Ag4Ga (space group P21/m); r2SCAN; calculated density: 9.81 g/cm³; energy above the lowest-energy combination of other phases: 17 meV per atom; cohesive energy (E_coh): 2.86 eV atom⁻¹; DOS at EF: 0.26 per eV per atom
Rb7Na4CaCe4F24 (space group P1); r²SCAN+U; calculated density: 3.95 g/cm³; energy above the lowest-energy combination of other phases: 80 meV per atom